First-principles data

triclinic Ni2 Ti13 in #2; r²SCAN+rVV10, for the best-conducting or the mean polarisation; lowest plasmon excitation energy (polarization-averaged or polarized along the best-conducting direction): 16.94 eV
NaBaNb2O6 in P4/mmm, wavelength: 633, thickness: 10; r²SCAN, for the best-conducting or the mean polarisation; lowest plasmon excitation energy (polarization-averaged or polarized along the best-conducting direction): 1.79 eV
rhombohedral Ba4 Bi2 O12 Pb1 Sn1 in #148; r²SCAN, for the best-conducting or the mean polarisation; lowest plasmon excitation energy (polarization-averaged or polarized along the best-conducting direction): 1.22 eV
tetragonal Bi1 Mg1 Se4 Y4 in #87; r²SCAN+rVV10, for the best-conducting or the mean polarisation (remark: above a zero of ε1 at 2.03 eV that is too damped to count); lowest plasmon excitation energy (polarization-averaged or polarized along the best-conducting direction): 14.76 eV
cubic Bi12 O20 Y1 in #197; r²SCAN, for the best-conducting or the mean polarisation; lowest plasmon excitation energy (polarization-averaged or polarized along the best-conducting direction): 0.48 eV
tetragonal S1 Sc2 in #129; r²SCAN, for the best-conducting or the mean polarisation (remark: above a zero of ε1 at 2.52 eV that is too damped to count); lowest plasmon excitation energy (polarization-averaged or polarized along the best-conducting direction): 12.54 eV
orthorhombic Fe3 Pb1 in #59; r²SCAN, for the best-conducting or the mean polarisation; lowest plasmon excitation energy (polarization-averaged or polarized along the best-conducting direction): 13.88 eV
In2Sb4Te in R-3m; r²SCAN, for the best-conducting or the mean polarisation (remark: above a zero of ε1 at 0.24 eV that is too damped to count); lowest plasmon excitation energy (polarization-averaged or polarized along the best-conducting direction): 14.26 eV
tetragonal As1 Cu1 La1 O1 in #129; r²SCAN, for the best-conducting or the mean polarisation; lowest plasmon excitation energy (polarization-averaged or polarized along the best-conducting direction): 1.46 eV